DFT results

DFT-PBEsol run on AuAgZn2 (space group Fm-3m) finished: volume of the conventional unit cell = 243.1 Å³, number of formula units Z = 4